{"compound": "orthorhombic BTaW2", "space_group": "#59", "method": "r2SCAN, harmonic, at constant volume", "harmonic heat capacity at 298 K by r2SCAN [J/(mol K)]": 84.0}
{"compound": "monoclinic AsBa2Sb2Sn2", "space_group": "#12", "method": "r2SCAN+rVV10", "energy above hull [meV/atom]": 68, "cohesive energy [eV/atom]": 3.60, "states at Fermi level [per eV per atom]": 0.29, "unenhanced Sommerfeld coefficient [mJ/(mol K²)]": 4.83, "density [g/cm³]": 5.86, "formation energy with spin-orbit coupling [eV/atom]": -0.738}